Calculations on O10 Si2 Sn1 Sr2 Zr1 (Pna2₁) with HSE06 hybrid DFT yield a unit cell volume of 947.2 Å³ and a number of formula units Z of 4. Calculations on Ge3 Pb1 Si2 (Cm) with r2SCAN meta-GGA yield a volume of the conventional unit cell of 584.5 Å³ and a number of atoms in the cell of 24. Calculations on Hf1 La1 Na1 O6 Ti1 (F-43m) with r2SCAN meta-GGA yield a cell volume V of 501.8 Å³ and a number of atoms in the cell of 40. Calculations on fluorite-type LaH₂ (Fm-3m) with r²SCANh yield a unit-cell volume (12 atoms) of 181.9 Å³ and a volume per atom of 15.16 Å³. With DFT (PBE), we obtain for layered hexagonal AlN a volume of the conventional unit cell of 39.76 Å³, a number of atoms in the cell of 4 and a volume per atom of 9.940 Å³. Calculations on In2SnS (I-42d) with DFT (PBEsol) yield a conventional cell volume (16 atoms) of 488.4 Å³ and a volume per atom of 30.53 Å³. With HSE06 hybrid DFT, we obtain for Mg3 O1 S1 Se1 (Cc) a unit cell volume (Z = 4) of 463.6 Å³ and a volume per atom of 19.32 Å³. Calculations on PuSb (Fm-3m) with MACE-MPA-0 (machine-learned potential) yield a volume of the conventional unit cell of 248.0 Å³ and a number of atoms in the cell of 8. Calculations on Ba2 Be2 Hf1 O6 (C2/m) with r2SCAN meta-GGA yield a unit cell volume of 293.9 Å³ and a number of atoms in the cell of 22. Calculations on Nb1 Ni2 Zn1 (P4/mmm) with SCAN yield a cell volume (Z = 1) of 50.95 Å³ and a volume per atom of 12.74 Å³. With SevenNet-0 (machine-learned potential), we obtain for Al1 O4 Ta1 (P-4m2) a volume of the conventional unit cell of 59.83 Å³, a number of formula units Z of 1 and a volume per atom of 9.971 Å³. With HSE06+D3, we obtain for Sc1 Si1 Te3 (R-3) a conventional cell volume (hexagonal axes, Z = 6) of 846.3 Å³. Calculations on Ag2 Ba1 Se4 Si1 (I-42m) with r2SCAN meta-GGA yield a cell volume (Z = 2) of 420.6 Å³ and a volume per atom of 26.29 Å³. With r2SCAN meta-GGA, we obtain for Ni2In-type FeNiGe a unit-cell volume (Z = 2) of 72.78 Å³. With PBE+D3(BJ), we obtain for Al1 B3 N3 P1 (Pmm2) a cell volume V of 88.94 Å³ and a number of atoms in the cell of 8. With r2SCAN meta-GGA, we obtain for Sc2NiCu (Pm-3m) a unit cell volume of 259.7 Å³ and a number of atoms in the cell of 16. Calculations on Cu3AsS4 (Pmn21) with vdW-DF2 yield a volume of the conventional unit cell of 336.5 Å³, a number of atoms in the cell of 16 and a volume per atom of 21.03 Å³. Calculations on Ca1 Ge1 Si1 Zn2 (Cmcm) with r2SCAN meta-GGA yield a unit-cell volume of 370.1 Å³ and a number of formula units Z of 4. Calculations on As1 P1 Ta2 (Imm2) with LAK yield a volume of the unit cell (8 atoms) of 135.6 Å³. Calculations on Bi6FeNb3O18 (P1) with HSE06 hybrid DFT yield a conventional cell volume of 386.4 Å³ and a number of atoms in the cell of 28. Calculations on L12 FePd₃ with r2SCAN meta-GGA yield a cell volume (Z = 1) of 57.52 Å³. Calculations on Cl5 Rb1 (I4/mmm) with r²SCAN+rVV10 yield a unit-cell volume of 391.9 Å³ and a number of formula units Z of 2. Calculations on YInAl2N4 (Pmm2) with DFT (PBEsol) yield a volume of the conventional unit cell (Z = 1) of 87.65 Å³ and a volume per atom of 10.96 Å³. Calculations on Heusler Ni2MnSn (Fm-3m) with PET-OMat-S (machine-learned potential) yield a volume of the conventional unit cell of 220.7 Å³, a number of atoms in the cell of 16 and a volume per atom of 13.79 Å³.